Computed values

At the DFT-HSE06 level, BaSc₂O₇B₂ (space group No. 155) shows a calculated E_g (direct) of 5.71 eV and a bandgap calculated with spin–orbit coupling (SOC) of 5.71 eV.
According to DFT-HSE06, Sn₂MgCaSe₄ (space group No. 10) has a calculated E_g (direct) of 0.85 eV, a bandgap calculated with spin–orbit coupling (SOC) of 0.76 eV and a calculated minimum vertical band gap in the presence of SOC of 0.81 eV.
According to DFT-HSE06, OsPuRbO₆ (space group No. 74) has a calculated E_g (direct) of 0.90 eV.
According to DFT-HSE06, Au₅Bi₂F₂₁ (space group No. 2) has a calculated E_g (direct) of 3.63 eV, a bandgap calculated with spin–orbit coupling (SOC) of 3.47 eV and a calculated minimum vertical band gap in the presence of SOC of 3.49 eV.
According to DFT-HSE06, TcCs₅O₄F₂ (space group No. 38) has a calculated E_g (direct) of 2.52 eV.
According to DFT-HSE06, Sr4Bi4Mn2Nb4O23 (space group C2/m) has a calculated E_g (direct) of 2.37 eV and a bandgap calculated with spin–orbit coupling (SOC) of 2.14 eV.
According to HSEsol, chalcopyrite silver gallium sulfide has a calculated E_g (direct) of 2.19 eV, a bandgap calculated with spin–orbit coupling (SOC) of 2.18 eV, a D_calc of 4.79 g/cc and an energy relative to competing phases of -89 meV per atom. In experiments on it, the band gap is 2.56 eV, the band gap is 2.64 eV (chalcopyrite, 298 K, direct) and the density is 4.702 g/cm³ (298 K).
According to DFT-r2SCAN, MnLi₂S₃ (space group No. 12) has a calculated E_g (direct) of 1.12 eV.